Calculations on interstitial Sr in Sr2VN3 (C2/c) (in the growth that favours it most) with r2SCAN with HSE06 band edges (remark: further charges may be stable) yield a formation energy with Fermi level at valence band top (charge +2) of -0.42 eV.

With r2SCAN with HSE06 band edges, we obtain for C on O's site in delafossite YCuO2 (R-3m) (in the growth that favours it most) a formation energy with Fermi level at valence band top (charge +4) of 6.99 eV, a formation energy with Fermi level at valence band top (charge +3) of 7.28 eV, a formation energy with Fermi level at valence band top (charge +1) of 8.68 eV, a formation energy with Fermi level at valence band top (charge 0) of 8.50 eV, a formation energy with Fermi level at valence band top (charge -1) of 10.69 eV and a formation energy with Fermi level at valence band top (charge -2) of 13.58 eV.

Calculations on hydrogen at an interstitial site in NbLaCa2O6 (R3) (at the allowed chemical potentials that minimize its formation energy) with r2SCAN with HSE06 band edges yield a formation energy with Fermi level at valence band top (charge +1) of -2.12 eV and a formation energy with Fermi level at valence band top (charge -1) of 5.58 eV.

With r2SCAN with HSE06 band edges, we obtain for O vacancy in xenotime YPO4 (I41/amd) (in the growth that favours it most) (remark: further charges may be stable) a formation energy with Fermi level at valence band top (charge +2) of -4.36 eV, a formation energy with Fermi level at valence band top (charge +1) of -1.37 eV, a formation energy with Fermi level at valence band top (charge 0) of 1.25 eV and a formation energy with Fermi level at valence band top (charge -1) of 8.12 eV.